| Formula | Theory | Interfacial energy γ [J/m2] |
|---|---|---|
| RhO2/6H-SiC(000-1) stack | r2SCAN meta-GGA | -3.89 |
| CoSi2/H-terminated diamond(111) stack | r2SCAN meta-GGA | 0.61 |
| CaGe/GaN(000-1) stack | r2SCAN meta-GGA | 1.41 |
| BeCu/6H-SiC(000-1) stack | r2SCAN meta-GGA | 1.92 |
| HfMo2/AlGaSb2(110) stack | r2SCAN meta-GGA | 0.51 |
| InBi on AlN(000-1) | r2SCAN meta-GGA | 1.72 |
| NiSi2/Si(001) stack, with Ge segregation | r2SCAN meta-GGA | 0.51 |
| TaNi2Ga on 3C-SiC(110) | r2SCAN meta-GGA | 1.74 |
| Pd on ZnTe(001) | r2SCAN meta-GGA | -0.0909 |
| Pd3B on GaSb(001) | r2SCAN meta-GGA | 0.07 |
| Ni3Ge/6H-SiC(000-1) stack | r2SCAN meta-GGA | 1.11 |
| LaIr5/6H-SiC(0001) stack | r2SCAN meta-GGA | -0.40 |
| YGa/O-terminated diamond(111) stack | r2SCAN meta-GGA | -5.26 |
| V3Si/Si(001) stack | r2SCAN meta-GGA | 1.24 |
| ZrNi2Ga/SiGe(001) stack | r2SCAN meta-GGA | 0.43 |
| Y3Si5/c-BN(110) stack | r2SCAN meta-GGA | 1.85 |